Computed values

Ni₅GaAs (P4/mmm) / r2SCAN meta-GGA / cell volume V 83.32 Å³ / number of formula units Z 1
SbGaN₂ (P3m1) / vdW-DF2 / cell volume V (Z = 1) 72.15 Å³ / volume per atom 18.04 Å³